## amorphous Ta78Si22 oxide
r2SCAN+rVV10 results
remark: a learned potential made the glass
Cahill-Pohl minimum thermal conductivity at 300 K: 0.77 W/(m K)
high-temperature k_min from the Cahill model: 0.83 W/(m K)
longitudinal wave velocity: 4.08 km s⁻¹
shear wave speed: 2.30 km s⁻¹

## Pd3 Pt4 Ti1 (I4/mmm)
r2SCAN meta-GGA results
shear elastic modulus: 75.3 GPa
E: 203 GPa
Poisson's coefficient ν: 0.35
density ρ: 15.8 g/cm3
bulk modulus of elasticity: 227 GPa
universal elastic anisotropy (AU): 0.99

## Cs2 Cu2 Np1 Se4 (C2/m)
r2SCAN+rVV10 results
energy separation to the next valence band of the same spin: 0.03 eV

## KIn2Sb2 (R-3m), (01-18) surface
r2SCAN+rVV10 results
E_surf: 0.32 J/m2

## Ag1 Co1 O2 (P6₃/mmc), for T = 600 K
r2SCAN+U results
frequency ω at which the normalized cumulative κL of 100 nm grains reaches 50%: 178 cm^-1
frequency ω at which the normalized cumulative κL of 100 nm grains reaches 90%: 344 cm^-1

## F6 Mn1 Rh1 (R3̄)
r2SCAN-L results
remark: not the ground state; doubtful: it includes the strain energy of another functional's geometry
formation enthalpy: -2.14 eV/atom

## TbPt4In (F-43m)
r2SCAN meta-GGA results
small-sphere absorption in water over the 400–700 nm range: 13 μm²/μm³
small-sphere absorption in water over the 700–1350 nm range: 4.6 μm²/μm³

## C4 Cs1 K1 N4 Ni1 (C2/c)
r2SCAN meta-GGA results
single-crystal elastic constant C11: 21.9 GPa
single-crystal elastic constant C12: 8.2 GPa
single-crystal elastic constant C13: 6.7 GPa
single-crystal elastic constant C22: 31.2 GPa
single-crystal elastic constant C23: 13.6 GPa
single-crystal elastic constant C33: 35.7 GPa